DFT results

According to DFT (r2SCAN), Hf4RuRh3 (I4/mmm) has an absorption of a small sphere in water (400 to 700 nm) of 17 μm²/μm³ and an absorption of a small sphere in water (700 to 1350 nm) of 7.2 μm²/μm³.
At the DFT (r2SCAN) level, MgZrTi2N (P4/mmm) shows an absorption of a small sphere in water (400 to 700 nm) of 15 μm²/μm³ and an absorption of a small sphere in water (700 to 1350 nm) of 5.3 μm²/μm³.
At the DFT (r2SCAN) level, LaNi9Si4 (I4/mcm) shows an absorption of a small sphere in water (400 to 700 nm) of 21 μm²/μm³ and an absorption of a small sphere in water (700 to 1350 nm) of 6.8 μm²/μm³.
At the DFT (r2SCAN) level, RuPd (P4/nmm) shows an absorption of a small sphere in water (400 to 700 nm) of 6.9 μm²/μm³ and an absorption of a small sphere in water (700 to 1350 nm) of 1.9 μm²/μm³.